Simulation summary

Within r²SCAN, FeZnGe [Pmmm] is found to have an imaginary dielectric function ε_2 (interband only) at 0.5 eV of 25, an imaginary dielectric function ε_2 (interband only) at 0.75 eV of 21, an imaginary dielectric function ε_2 (interband only) at 1 eV of 19, an imaginary dielectric function ε_2 (interband only) at 1.25 eV of 21, an imaginary dielectric function ε_2 (interband only) at 1.5 eV of 20 and an imaginary dielectric function ε_2 (interband only) at 2 eV of 23.
TaRu₃Al₂ [P4/mmm] was studied in r²SCAN, where its imaginary dielectric function ε_2 (interband only) at 3 eV equals 20 and its imaginary dielectric function ε_2 (interband only) at 5 eV equals 12.
TiTa2W8 [C2/m] was studied in r²SCAN, where its imaginary dielectric function ε_2 (interband only) at 0.5 eV equals 71, its imaginary dielectric function ε_2 (interband only) at 0.75 eV equals 49, its imaginary dielectric function ε_2 (interband only) at 1 eV equals 39, its imaginary dielectric function ε_2 (interband only) at 1.25 eV equals 33, its imaginary dielectric function ε_2 (interband only) at 1.5 eV equals 29 and its imaginary dielectric function ε_2 (interband only) at 2 eV equals 23.
Within r²SCAN, Mg₃RhZn₈ [R3m] is found to have an imaginary dielectric function ε_2 (interband only) at 3 eV of 17 and an imaginary dielectric function ε_2 (interband only) at 5 eV of 4.9.
Within r²SCAN, Zr2RhZn [Amm2] is found to have an imaginary dielectric function ε_2 (interband only) at 0.5 eV of 104, an imaginary dielectric function ε_2 (interband only) at 0.75 eV of 68, an imaginary dielectric function ε_2 (interband only) at 1 eV of 44, an imaginary dielectric function ε_2 (interband only) at 1.25 eV of 36, an imaginary dielectric function ε_2 (interband only) at 1.5 eV of 31 and an imaginary dielectric function ε_2 (interband only) at 2 eV of 21.
L12 TaCo3 [Pm-3m] was studied in r²SCAN, where its imaginary dielectric function ε_2 (interband only) at 0.5 eV equals 21, its imaginary dielectric function ε_2 (interband only) at 0.75 eV equals 15, its imaginary dielectric function ε_2 (interband only) at 1 eV equals 17, its imaginary dielectric function ε_2 (interband only) at 1.25 eV equals 23, its imaginary dielectric function ε_2 (interband only) at 1.5 eV equals 29 and its imaginary dielectric function ε_2 (interband only) at 2 eV equals 45.
NbAu₂ [P6/mmm] was studied in r²SCAN, where its imaginary dielectric function ε_2 (interband only) at 3 eV equals 13 and its imaginary dielectric function ε_2 (interband only) at 5 eV equals 13.
SrGa2Ge [Pnma] was studied in r²SCAN, where its imaginary dielectric function ε_2 (interband only) at 3 eV equals 18 and its imaginary dielectric function ε_2 (interband only) at 5 eV equals 6.5.
Within r²SCAN, Y₅Sc₄Rh₄ [I4/m] is found to have an imaginary dielectric function ε_2 (interband only) at 3 eV of 15 and an imaginary dielectric function ε_2 (interband only) at 5 eV of 6.1.
Within r²SCAN, LaIrAl [Pnma] is found to have an imaginary dielectric function ε_2 (interband only) at 3 eV of 14 and an imaginary dielectric function ε_2 (interband only) at 5 eV of 9.5.
Ni₄RhZn₅ [P4/mmm] was studied in r²SCAN, where its imaginary dielectric function ε_2 (interband only) at 3 eV equals 7.6 and its imaginary dielectric function ε_2 (interband only) at 5 eV equals 7.3.
Ti₄GeN₂S [P6̄m2] was studied in r²SCAN, where its imaginary dielectric function ε_2 (interband only) at 0.5 eV equals 50, its imaginary dielectric function ε_2 (interband only) at 0.75 eV equals 48, its imaginary dielectric function ε_2 (interband only) at 1 eV equals 34, its imaginary dielectric function ε_2 (interband only) at 1.25 eV equals 29, its imaginary dielectric function ε_2 (interband only) at 1.5 eV equals 23 and its imaginary dielectric function ε_2 (interband only) at 2 eV equals 21.
Within r²SCAN, Sr₃Mg₂In₉ [Immm] is found to have an imaginary dielectric function ε_2 (interband only) at 3 eV of 13 and an imaginary dielectric function ε_2 (interband only) at 5 eV of 3.3.
Within r²SCAN, CmCuZnP2 [P3m1] is found to have an imaginary dielectric function ε_2 (interband only) at 3 eV of 15 and an imaginary dielectric function ε_2 (interband only) at 5 eV of 11.
HfZr3Mo8 [R3m] was studied in r²SCAN, where its imaginary dielectric function ε_2 (interband only) at 3 eV equals 22 and its imaginary dielectric function ε_2 (interband only) at 5 eV equals 13.
Within r²SCAN, Y₃Ni₇As₄ [C2/m] is found to have an imaginary dielectric function ε_2 (interband only) at 3 eV of 12 and an imaginary dielectric function ε_2 (interband only) at 5 eV of 8.2.
La6MgAl5 [Cmmm] was studied in r²SCAN, where its imaginary dielectric function ε_2 (interband only) at 3 eV equals 11 and its imaginary dielectric function ε_2 (interband only) at 5 eV equals 3.8.
Within r²SCAN, FeIr₂Pt [I4̄m2] is found to have an imaginary dielectric function ε_2 (interband only) at 0.5 eV of 101, an imaginary dielectric function ε_2 (interband only) at 0.75 eV of 77, an imaginary dielectric function ε_2 (interband only) at 1 eV of 63, an imaginary dielectric function ε_2 (interband only) at 1.25 eV of 50, an imaginary dielectric function ε_2 (interband only) at 1.5 eV of 48 and an imaginary dielectric function ε_2 (interband only) at 2 eV of 45.
Mg3HfIn4 [I4/mmm] was studied in r²SCAN, where its imaginary dielectric function ε_2 (interband only) at 3 eV equals 18 and its imaginary dielectric function ε_2 (interband only) at 5 eV equals 3.6.
Zr₄Ni₃Pt [Pmm2] was studied in r²SCAN, where its imaginary dielectric function ε_2 (interband only) at 0.5 eV equals 68, its imaginary dielectric function ε_2 (interband only) at 0.75 eV equals 58, its imaginary dielectric function ε_2 (interband only) at 1 eV equals 43, its imaginary dielectric function ε_2 (interband only) at 1.25 eV equals 33, its imaginary dielectric function ε_2 (interband only) at 1.5 eV equals 26 and its imaginary dielectric function ε_2 (interband only) at 2 eV equals 20.
Within r²SCAN, NiAg2Zn3 [Cmmm] is found to have an imaginary dielectric function ε_2 (interband only) at 3 eV of 11 and an imaginary dielectric function ε_2 (interband only) at 5 eV of 5.9.
tin ditelluride [Pbca] was studied in r2SCAN+rVV10, where its imaginary dielectric function ε_2 (interband only) at 3 eV equals 16 and its imaginary dielectric function ε_2 (interband only) at 5 eV equals 7.9.
Within r²SCAN, Ca₃Pt₃CuAs₄ [Pmmm] is found to have an imaginary dielectric function ε_2 (interband only) at 0.5 eV of 42, an imaginary dielectric function ε_2 (interband only) at 0.75 eV of 18, an imaginary dielectric function ε_2 (interband only) at 1 eV of 13, an imaginary dielectric function ε_2 (interband only) at 1.25 eV of 24, an imaginary dielectric function ε_2 (interband only) at 1.5 eV of 17 and an imaginary dielectric function ε_2 (interband only) at 2 eV of 11.
Within r²SCAN, ZrCoSi₃ [Cmmm] is found to have an imaginary dielectric function ε_2 (interband only) at 3 eV of 17 and an imaginary dielectric function ε_2 (interband only) at 5 eV of 14.